Computed values

SrCu(OH)4·H2O (space group P2/c, no. 13); r2SCAN meta-GGA; energy above hull: 8 meV/atom; cohesive energy: 3.98 eV/atom; density: 3.13 g/cm³
TiTeSe4 (space group Imma, no. 74); r²SCAN+rVV10; energy of formation: -0.6 eV/atom
La2MgTiO6 (space group P2_1/c, no. 14); DD-RSH-CAM with spin-orbit coupling; calculated excess of the least direct gap over the band gap by DD-RSH-CAM: 0.00 eV
ZnPtIrO6 (space group P-31c); r2SCAN meta-GGA; field gradient Vzz (Zn): 0.75 ×10²¹ V/m²; field gradient's asymmetry (Zn): 0.55; quadrupole coupling size (Zn): 2.22 MHz; highest NQR line (Zn): 0.633 MHz; field gradient Vzz (O): -9.95 ×10²¹ V/m²; field gradient's asymmetry (O): 0.40
Ba2In7Si (space group P-4m2, no. 115); r2SCAN meta-GGA; energy of formation: -0.4 eV/atom
NaGaO2 (space group R-3m, no. 166), +2% isotropic strain within the (0001) plane; HSE06 hybrid DFT; lowest optical phonon at the zone centre (negative if imaginary): 164.2 cm⁻¹
MnPd8Zn2 (space group Immm, no. 71); r2SCAN meta-GGA; net moment: 0.4 μB/atom
BaZrP2 (space group R-3m, no. 166), neutral Ba vacancy, 28-atom supercell, referenced to the pure elements; r²SCAN+SOC; defect formation energy: 4.1 eV
Ba2SrMoO6 (space group Fm-3m, no. 225); r2SCAN meta-GGA; energy of formation: -2.9 eV/atom
Y3PtGa3Ge2 (space group P-62m); r2SCAN meta-GGA; nearest neighbours (Pt–Ga): 2.67 Å; nearest neighbours (Ga–Ge): 2.75 Å; nearest neighbours (Y–Pt): 2.89 Å
BiSb3Te6 (space group R-3m, no. 166), Sb 3d level, reference: antimony, in space group 166; r2SCAN meta-GGA; binding energy from the valence band top: 528.70 eV; binding energy shift: 0.50 eV; initial state part of the shift: 0.24 eV; screening part of the shift: 0.26 eV
Zr6CuBi2 (space group P-62m); r2SCAN meta-GGA; reflectance (450 nm): 47 %; reflectance (550 nm): 50 %; reflectance (633 nm): 51 %; reflectance (650 nm): 49 %